Simulation summary

Calculations on Y2Ru3Cu (R-3m) with r2SCAN yield a volume of the unit cell (hexagonal axes) of 311.1 Å³, a number of atoms in the cell of 18 and a volume per atom of 17.28 Å³. With PBEsol, we obtain for Ta7Al (Cmmm) a volume of the unit cell (16 atoms) of 277.7 Å³. Calculations on CdZn2S3 (I-4m2) with PET-OMat-S (machine-learned potential) yield a unit cell volume of 264.6 Å³, a number of atoms in the cell of 12 and a volume per atom of 22.05 Å³. With r2SCAN+rVV10, we obtain for Rb2TlScBr6 (Fm-3m) a unit cell volume of 1494 Å³ and a number of atoms in the cell of 40.